Q: What does r²SCAN give for Al<sub>2</sub>GaPtBa (I4mm)?
A: The absolute value of the nuclear quadrupole coupling constant of gallium is 5.41 MHz, the max. NQR freq. (Ga) is 2.71 MHz, the electric field gradient V<sub>zz</sub> at Al is 1.64 ×10²¹ V/m², the quadrupole asymmetry parameter for aluminum is 0.07, the absolute value of the nuclear quadrupole coupling constant of aluminum is 5.80 MHz and the max. NQR freq. (Al) is 1.74 MHz.

Task: estimate the r²SCAN result for Zr6NiGa2 (P-62m).
Answer: absolute value of the nuclear quadrupole coupling constant of gallium 38.7 MHz and max. NQR freq. (Ga) 19.4 MHz

Q: What does r²SCAN give for PtLaCa<sub>2</sub>Sr (P4/mmm)?
A: The absolute value of the nuclear quadrupole coupling constant of calcium is 5.06 MHz, the max. NQR freq. (Ca) is 1.08 MHz and the quadrupole asymmetry parameter for lanthanum is 0.00.

Q: What does r2SCAN+U give for Cr<sub>2</sub>ZnGeO<sub>6</sub> (R3)?
A: The absolute value of the nuclear quadrupole coupling constant of germanium is 11.9 MHz and the max. NQR freq. (Ge) is 1.99 MHz.